Simulation summary

At the r²SCAN level, La2AgSn in P21/m shows a bulk elastic modulus of 53 GPa. According to r²SCAN, Cs3Hg2F9 in P-3m1, no. 164 has a bulk elastic modulus of 23 GPa. According to r²SCAN, Ti4Zn3In in P4/mmm, no. 123 has a bulk elastic modulus of 111 GPa. According to r²SCAN, Mn2FeAl3 in P4/mmm, no. 123 has a bulk elastic modulus of 120 GPa. According to PET-OMat-S (machine-learned potential), LaNiRuAl2 in P4/nmm, no. 129 has a bulk elastic modulus of 92 GPa. According to r²SCAN, LaMgPd4In2 in R-3m has a bulk elastic modulus of 96 GPa. According to r²SCAN, YCu3Zn2 in Cmmm, no. 65 has a bulk elastic modulus of 111 GPa. According to r2SCAN+rVV10, InSnSe3 in P-1, no. 2 has a bulk elastic modulus of 28 GPa.